First-principles data

- B_Si at the rough SiO2/Si(001) interface, 0.42 x 10^14 cm^-2: r²SCAN (remark: a nearly equal site gives another shift; includes band bending; an idealized interface; this method failed its lab check) potential step from the dopant (rise of SiO2's bands against Si's) 0.46 eV